HSE06 gives ordered In0.5Al0.5P0.5As0.5 [Pmm2, orthorhombic] (ε_[001] = -1.5%, uniaxial) a min. optical phonon freq. at Γ (imag. as negative) of 51.84 cm-1.
r2SCAN gives BeMg3SeTe3 [Cm, monoclinic] a min. optical phonon freq. at Γ (imag. as negative) of 42.03 cm-1, a mean high-frequency relative permittivity of 5.301 and an orientationally averaged refractive index in the long-wavelength limit of 2.302.
PBEsol gives KCuGaBO4 [I-4] a min. optical phonon freq. at Γ (imag. as negative) of 55.91 cm-1.
SOGGA11 gives AlPdNiIn [F-43m, cubic] a min. optical phonon freq. at Γ (imag. as negative) of 107.1 cm-1.
r2SCAN gives palmierite-type Ba3P2O8 a min. optical phonon freq. at Γ (imag. as negative) of 66.87 cm-1, a mean high-frequency relative permittivity of 3.111, an orientationally averaged refractive index in the long-wavelength limit of 1.764 and a refractive index difference n_e − n_o of -0.006. Measurements on it find a refractive index of 1.514 (at 589 nm, least principal value).
r2SCAN predicts that Co2PdPt5 [I4/mmm, tetragonal] (ε_[001] = -1.2%, uniaxial) has a min. optical phonon freq. at Γ (imag. as negative) of 65.54 cm-1.
SevenNet-l3i5 (machine-learned potential) gives In2Al2GaSb4As [Imm2] a min. optical phonon freq. at Γ (imag. as negative) of 36.07 cm-1.
PET-OMat-S (machine-learned potential) predicts that Zn6S5Te [Cm, monoclinic] (ε_[010] = -1%, uniaxial) has a min. optical phonon freq. at Γ (imag. as negative) of 43.34 cm-1.